First-principles data

YSi2(10-10) (P6/mmm)/CaHI(001) (P4/nmm) / r2SCAN+rVV10 / shortest distance across 3.79 Å / interface dipole 0.36 eV
LaRu2(110) (Fd-3m)/PbS(110) (Fm-3m) / r2SCAN+rVV10 / shortest distance across 2.32 Å
P63/mmc Ti(10-11) on I-42m Cu2ZnSiTe4(103) / r2SCAN+rVV10 / shortest distance across 2.53 Å / interface dipole -1.32 eV
Pd3B(001) (Pnma)/GaP(110) (F-43m) / r2SCAN+rVV10 / shortest distance across 2.29 Å / interface dipole 0.02 eV
Pm-3m SrTl(110) on P63/mmc SrAgP(10-10) / r2SCAN+rVV10 / shortest distance across 2.72 Å / interface dipole -0.28 eV
Pnma SrNbO3(010) on Fm-3m BaO(100) / r2SCAN+rVV10 / shortest distance across 2.08 Å / interface dipole 0.95 eV
P6/mmm YbSi2(11-20) on P63mc CdSe(10-10) / r2SCAN+rVV10 / shortest distance across 2.74 Å / interface dipole -1.15 eV
PrCd(100) (Pm-3m)/MgO(100) (Fm-3m) / r2SCAN+rVV10 / shortest distance across 2.68 Å / interface dipole 1.61 eV
P-62m TaN(11-20) on Im-3m V(100) / r2SCAN+rVV10 / shortest distance across 2.02 Å
PdGa(111) (P2_13)/BN(0001) (P6_3/mmc) / r2SCAN+rVV10 / shortest distance across 2.83 Å / interface dipole 1.12 eV
LiI(100) (Fm-3m)/Zn2SnO4(001) (Imma) [spinel (100)] / r2SCAN+rVV10 / shortest distance across 1.81 Å
LiTl(100) (Pm-3m)/HfO2(10-1) (P2_1/c) / r2SCAN+rVV10 / shortest distance across 1.79 Å / interface dipole 0.12 eV
C2/c Cu6Sn5(001) on Ibam SiS2(110) / r2SCAN+rVV10 / shortest distance across 2.35 Å / interface dipole 0.66 eV
Pt(100) (Fm-3m)/Sr3Ti2O7(001) (I4/mmm), lattice match 2 / r2SCAN+rVV10 / shortest distance across 2.10 Å / interface dipole 3.52 eV
Na2S(111) (Fm-3m)/SiC2N4(111) (Pn-3m) / r2SCAN+rVV10 / shortest distance across 2.08 Å
Pm-3m PrHg(100) on Pm-3m SrZrO3(100) / r2SCAN+rVV10 / shortest distance across 2.45 Å / interface dipole 1.57 eV
P63/mmc Nb2GaC(0001) on P2/c YTaO4(001) / r2SCAN+rVV10 / shortest distance across 2.03 Å / interface dipole 0.745 eV
Pm-3m LaZn(110) on Fd-3m La2Hf2O7(110) / r2SCAN+rVV10 / shortest distance across 2.32 Å / interface dipole 1.12 eV
Mo2GaC(0001) (P6_3/mmc)/MgS(100) (Fm-3m) / r2SCAN+rVV10 / shortest distance across 2.54 Å / interface dipole 2.27 eV
PdSb2(100) (Pa-3)/GaAs(100) (F-43m) / r2SCAN+rVV10 / shortest distance across 2.46 Å / interface dipole -0.68 eV
P-6m2 WN(10-12) on P63/mmc CuAlO2(10-10) / r2SCAN+rVV10 / shortest distance across 1.98 Å / interface dipole 0.729 eV
Lu(10-10) (P6_3/mmc)/RbLaO2(10-14) (R-3m) / r2SCAN+rVV10 / shortest distance across 2.09 Å / interface dipole 3.17 eV
Pd2Si(0001) (P-62m)/MoSe2(0001) (P6_3/mmc) / r2SCAN+rVV10 / shortest distance across 2.54 Å / interface dipole 0.19 eV
NbSi2(10-10) (P6_222)/NaInSe2(10-14) (R-3m) / r2SCAN+rVV10 / shortest distance across 2.39 Å / interface dipole -0.336 eV